Simulation summary

With r2SCAN with HSE06 band edges, we obtain for Mg<sub>Mo</sub> in Ba<sub>2</sub>MgMoO<sub>6</sub> (Fm-3m) (growth conditions giving the lowest defect formation energy) a defect formation energy at the valence band maximum (q = -4) of 11.14 eV.

With r2SCAN with HSE06 band edges, we obtain for O vacancy in ZnSc2O4 (Fd-3m) (in the growth that favours it most) (remark: further charges may be stable) a defect formation energy at the valence band maximum (q = +2) of -3.39 eV, a defect formation energy at the valence band maximum (q = +1) of -0.30 eV and a defect formation energy at the valence band maximum (q = 0) of 2.95 eV.

With r2SCAN with HSE06 band edges, we obtain for V on Li's site in hexagonal Li3P (P63/mmc) (site 4f at 1/3 2/3 0.58, in the growth that favours it most) a defect formation energy at the valence band maximum (q = +4) of 1.00 eV, a defect formation energy at the valence band maximum (q = +3) of 0.38 eV, a defect formation energy at the valence band maximum (q = +2) of 0.05 eV, a defect formation energy at the valence band maximum (q = +1) of 0.43 eV, a defect formation energy at the valence band maximum (q = 0) of 1.73 eV and a defect formation energy at the valence band maximum (q = -1) of 3.46 eV.

With r2SCAN+rVV10 with HSE06 band edges, we obtain for H<sub>i</sub> in MgTe<sub>2</sub>Zn (P-4m2) (growth conditions giving the lowest defect formation energy) a defect formation energy at the valence band maximum (q = +1) of 0.89 eV and a defect formation energy at the valence band maximum (q = -1) of 3.16 eV.

Calculations on N<sub>O</sub> in α-BaO<sub>8</sub>P<sub>2</sub>Sn (Wyckoff position 8j (0.02, 0.26, 0.31), chemical potential limit giving the lowest defect formation energy) with r2SCAN with HSE06 band edges yield a defect formation energy at the valence band maximum (q = +2) of 1.74 eV, a defect formation energy at the valence band maximum (q = 0) of 2.67 eV and a defect formation energy at the valence band maximum (q = -1) of 5.35 eV.

With r2SCAN with HSE06 band edges, we obtain for F<sub>O</sub> in In<sub>6</sub>O<sub>12</sub>Te (R-3) (Wyckoff position 18f (0.02, 0.22, 0.4), at the chemical potential limit most favorable to the defect) (remark: further charges may be stable) a defect formation energy at the valence band maximum (q = +1) of -2.36 eV and a defect formation energy at the valence band maximum (q = 0) of 0.50 eV.

Calculations on O on As's site in ZnSiAsP (I212121) (in the growth that favours it most) with r2SCAN with HSE06 band edges yield a defect formation energy at the valence band maximum (q = +1) of 1.32 eV, a defect formation energy at the valence band maximum (q = 0) of 2.67 eV and a defect formation energy at the valence band maximum (q = -1) of 3.52 eV.

Calculations on Ni<sub>Cu</sub> in BCuO<sub>2</sub> (I-42d) (growth conditions giving the lowest defect formation energy) with r2SCAN with HSE06 band edges yield a defect formation energy at the valence band maximum (q = +1) of -0.67 eV, a defect formation energy at the valence band maximum (q = 0) of 0.88 eV and a defect formation energy at the valence band maximum (q = -1) of 4.27 eV.

Calculations on Mg<sub>Ga</sub> in GaLiO<sub>6</sub>Si<sub>2</sub> (C2/c) (growth conditions giving the lowest defect formation energy) with r2SCAN with HSE06 band edges (remark: further charges may be stable; The perfect crystal gains by a distortion that a defect or a carrier set off in another calculation, so it is probably unstable at 0 K, and these numbers are for the undistorted form) yield a defect formation energy at the valence band maximum (q = 0) of 1.10 eV and a defect formation energy at the valence band maximum (q = -1) of 3.01 eV.

With r2SCAN+rVV10 with HSE06 band edges, we obtain for V<sub>As</sub> in chalcopyrite AlAs<sub>2</sub>In (growth conditions giving the lowest defect formation energy) (remark: further charges may be stable) a defect formation energy at the valence band maximum (q = -3) of 7.43 eV.

With r2SCAN with HSE06 band edges, we obtain for O<sub>P</sub> in KP<sub>3</sub>Si<sub>2</sub> (C2/c) (Wyckoff position 8f (0.17, 0.06, 0.94), at the chemical potential limit most favorable to the defect) a defect formation energy at the valence band maximum (q = +1) of 0.34 eV, a defect formation energy at the valence band maximum (q = 0) of 1.98 eV and a defect formation energy at the valence band maximum (q = -1) of 4.13 eV.

With r2SCAN with HSE06 band edges, we obtain for V<sub>O</sub> in Al<sub>2</sub>O<sub>7</sub>Sb<sub>2</sub>Sr (R32) (Wyckoff position 18f (-0.0, 0.61, 0.07), at the chemical potential limit most favorable to the defect) (remark: further charges may be stable) a defect formation energy at the valence band maximum (q = +2) of -0.78 eV, a defect formation energy at the valence band maximum (q = +1) of 0.78 eV and a defect formation energy at the valence band maximum (q = 0) of 2.54 eV.